1. In2PbSn (I-4m2, No. 119): PET-OMAD-S (machine-learned potential) (remark: doubtful: it relaxed to a cell whose proportions differ from the given one's by over 8%) volume of the conventional unit cell (8 atoms) 216.7 Å³
2. KSbF6 (P42/mcm): PBEsol+D3(BJ) unit cell volume (Z = 2) 260.8 Å³, volume per atom 16.30 Å³
3. O6Se2Si (Pa-3, No. 205): r²SCAN+rVV10 conventional cell volume 429.8 Å³, number of formula units Z 4
4. MgCu2F12 (P-4m2): MACE-MPA-0+D3(BJ) (machine-learned potential) (remark: doubtful: it relaxed to a cell whose proportions differ from the given one's by over 8%) unit cell volume (15 atoms) 219.6 Å³
5. ordered Al1.75In0.25NP (Cm, No. 8): PET-OMat-S (machine-learned potential) cell volume V 499.9 Å³, number of atoms in the cell 32
6. Ir3W (Pm-3m, No. 221): DFT-PBE cell volume 59.04 Å³, number of formula units Z 1, volume per atom 14.76 Å³
7. anatase titanium(IV) oxide (I4_1/amd, No. 141): mBEEF unit-cell volume 136.7 Å³, number of formula units Z 4, volume per atom 11.39 Å³
8. D019 Cd3Mg: DFT (r2SCAN) volume of the unit cell 167.4 Å³, number of formula units Z 2